Computed values

Q: What does HSE06+SOC give for the AlAsP (P content 68.75%)–Al₀.₅Ga₀.₅P₀.₄₃₇₅Sb₀.₅₆₂₅ heterointerface, strained to GaAs (001)?
A: The CBO (Al₀.₅Ga₀.₅P₀.₄₃₇₅Sb₀.₅₆₂₅ − AlAs₀.₃₁₂₅P₀.₆₈₇₅) is 0.435 eV, the VBO (AlAs₀.₃₁₂₅P₀.₆₈₇₅ − Al₀.₅Ga₀.₅P₀.₄₃₇₅Sb₀.₅₆₂₅) is -1.178 eV, the calculated band gap of AlAs₀.₃₁₂₅P₀.₆₈₇₅ is 1.880 eV and the calculated band gap of Al₀.₅Ga₀.₅P₀.₄₃₇₅Sb₀.₅₆₂₅ is 1.137 eV.

Q: What does HSE06+SOC give for the In₀.₁₈₇₅Al₀.₅₆₂₅Ga₀.₂₅As₀.₈₇₅P₀.₁₂₅–AlAs heterointerface, strained to GaAs (001)?
A: The CBO (AlAs − In₀.₁₈₇₅Al₀.₅₆₂₅Ga₀.₂₅As₀.₈₇₅P₀.₁₂₅) is -0.187 eV, the VBO (In₀.₁₈₇₅Al₀.₅₆₂₅Ga₀.₂₅As₀.₈₇₅P₀.₁₂₅ − AlAs) is 0.257 eV, the calculated band gap of In₀.₁₈₇₅Al₀.₅₆₂₅Ga₀.₂₅As₀.₈₇₅P₀.₁₂₅ is 1.901 eV and the calculated band gap of AlAs is 1.971 eV.

Q: What does a dielectric-dependent hybrid+SOC give for CaHf0.75Sn0.25O3/BaTiO3 on SrTiO3(001) (remark: this method failed a lab check: barrier for electrons)?
A: The CBO (BaTiO₃ − CaHf₀.₇₅Sn₀.₂₅O₃) is -2.84 eV.

Task: estimate the HSE06+SOC result for the Mg₀.₃₇₅Cd₀.₀₆₂₅Zn₀.₅₆₂₅O–MgZnO (Mg content 18.75%) heterointerface, strained to In₀.₃₁₂₅Al₀.₆₈₇₅N (0001).
Answer: CBO (Mg₀.₁₈₇₅Zn₀.₈₁₂₅O − Mg₀.₃₇₅Cd₀.₀₆₂₅Zn₀.₅₆₂₅O) -0.074 eV, calculated band gap of Mg₀.₃₇₅Cd₀.₀₆₂₅Zn₀.₅₆₂₅O 3.104 eV and calculated band gap of Mg₀.₁₈₇₅Zn₀.₈₁₂₅O 2.860 eV